DFT results

A neutral vacant P site in Al₄(P₂S₆)₃ (C2) (P-rich growth conditions, 4c site at fractional coordinates (0.15, 0.18, 0.83)) was studied in r2SCAN+rVV10 (remark: ends as S on P's site beside a vacancy of S), where its unrelaxed formation energy E_f equals 6.13 eV and its total magnetic moment change ΔM equals 1 μB.
Within r²SCAN, Hf₃CP₂ (P3̄m1) is found to have a bare intraband plasma frequency ħω_p of 5.11 eV, a minimum unscreened plasma energy over polarizations of 4.83 eV, a position of the lowest plasmon resonance of 19.93 eV, a solar absorptance at zero transmittance of 45 %, a T_lum (film thickness 10 nm) of 45 % and a hyperbolic spectral bandwidth Δ(ħω) of 0.00 eV.